Simulation summary

We ran DFT-PBEsol on NpPSe (space group P4/nmm) and found that its magnetic moment per atom is 1.1 μB per atom.

When conduction electrons in In2Zn5Ba3O11 (space group F-43m) is calculated with HSE06 + SOC, the Seebeck coefficient at 600 K and a carrier concentration of 1e+18 cm⁻³ is -426 μV K⁻¹, the Seebeck coefficient at 600 K and a carrier concentration of 1e+19 cm⁻³ is -233 μV K⁻¹ and the Seebeck coefficient at 600 K and a carrier concentration of 1e+20 cm⁻³ is -81 μV K⁻¹.

We ran DFT-HSE06 on aluminium monosulfide (AlS) (space group P2/m) and found that its calculated min. direct gap is 2.85 eV.

We ran r²SCAN+rVV10 with HSE06 band edges on antisite aluminum on the tellurium sublattice in chalcopyrite lithium aluminum ditelluride (at the chemical potential limit most favorable to the defect) (remark: further charges may be stable) and found that its E_form (EF at midgap) is 3.01 eV.

When Li2KPS4 (space group I-42m) is calculated with DFT-HSE06, the calculated band-gap energy is 3.5 eV.

We ran DFT-r2SCAN on Ti2P (space group Pnma) and found that its plasma frequency is 2.95 eV, its rms electron group velocity at EF is 2.43 ×10⁵ m/s, its interconnect figure of merit ρλ is 15.0 ×10⁻¹⁶ Ω m², its ωp,min is 2.44 eV, its maximum plasma frequency is 3.32 eV and its product of resistivity and electron mean free path along the most favourable axis is 11.6 ×10⁻¹⁶ Ω m².

We ran DFT-r2SCAN on InHf4N (space group P2/m) and found that its enthalpy of formation is -0.7 eV atom⁻¹.

We ran DFT-HSE06 on CdPb4SeS2Te2 (space group C2/m) and found that its volume is 29 A^3/atom.

When GaPt8Sr3 (space group R3m) is calculated with DFT-r2SCAN, the volume-normalized absorption cross section of a small nanosphere in water (400–700 nm) is 15 μm²/μm³ and the volume-normalized absorption cross section of a small nanosphere in water (700–1350 nm) is 5.4 μm²/μm³.

When Mn3Co3Ga2 (space group Pmmm) is calculated with DFT-r2SCAN, the mass density is 7.82 g/cm^3, the energy relative to the most stable decomposition products is 41 meV atom⁻¹, the atomisation energy per atom is 3.90 eV atom⁻¹ and the N(EF) is 0.53 per eV per atom.

We ran DFT-r2SCAN on the (100) surface of ZrAg5 (space group C2/m) (13.1 Å film) and found that its DOS within ~0.2 eV of EF is 0.526 states/eV per atom.

When the (110) surface of W4Ta5 (space group I4/mmm) is calculated with DFT-r2SCAN, the specific surface energy is 2.9 J m⁻².

We ran DFT-HSE06 on TlZnSr4 (space group P4/mmm) and found that its lowest optical-branch frequency at the BZ center (negative for an imaginary mode) is 32.07 1/cm.

We ran DFT-r2SCAN on CuIrRh2Y4 (space group P4/mmm) and found that its yttrium 4d occupation number per atom is 2.1, its occupied Y 4d band centre relative to EF is -2.51 eV, its rhodium 4d occupation number per atom is 8.4, its occupied Rh 4d band centre relative to EF is -2.37 eV, its iridium 5d occupation number per atom is 8.1 and its occupied Ir 5d band centre relative to EF is -2.66 eV.

We ran PBEsol+SOC on URb2Br6 (space group Fm-3m) and found that its magnetic moment per atom is 0.2 μB per atom.

When the (110) surface of Ir2La (space group Fd-3m) (top layer a half-occupied layer of Ir, then LaIr) is calculated with DFT-r2SCAN, the specific surface energy is 1.9 J m⁻².

When In2NiSr (space group Cmcm) is calculated with DFT-r2SCAN, the shortest Ni–In distance is 2.52 angstrom and the shortest Sr–In distance is 3.46 angstrom.

When CuPt4Ta3 (space group Pmmm) is calculated with PET-MAD-S 1.6 (machine-learned potential), the modulus of rigidity (Hill average) is 85.84 GPa, the Hill-averaged Young's modulus is 228.5 GPa, the Poisson's ratio νH in the Hill approximation is 0.331, the polycrystalline longitudinal sound velocity is 4.286 km/s, the polycrystalline shear wave velocity is 2.155 km/s and the elastic Debye temperature θD is 288.1 K.

We ran r²SCAN+rVV10 on CuAu-ordered AlInAs2 and found that its average self-force constant of In is 143 N/m, its average self-force constant of Al is 149 N/m and its average self-force constant of As is 165 N/m.

When HgAg2Se4 (space group I41/a) is calculated with optB88-vdW, the modulus of rigidity (Hill average) is 8.17 GPa, the Hill-averaged Young's modulus is 22.80 GPa, the second-order elastic constant C11 is 50.29 GPa, the second-order elastic constant C12 is 42.05 GPa, the second-order elastic constant C13 is 23.58 GPa and the second-order elastic constant C33 is 52.85 GPa.

We ran r²SCAN+D4 on SiTeS (space group P21/c) and found that its volume is 29 A^3/atom.

We ran DFT-r2SCAN on yttrium polyphosphate (YP3O9) (space group Cc) and found that its modulus of rigidity is 27.3 GPa, its E is 65.2 GPa, its transverse contraction ratio is 0.19, its mass density is 2.82 g/cm^3, its bulk modulus −V(∂P/∂V) is 33.6 GPa and its elastic anisotropy (universal index) is 0.91.

We ran revPBE on Ba4Ru3O10 (space group Cmce) and found that its volume is 15 A^3/atom.

When Sc2NiSi (space group Fm-3m) is calculated with r²SCAN+rVV10, the calculated band-gap energy is 0.0 eV.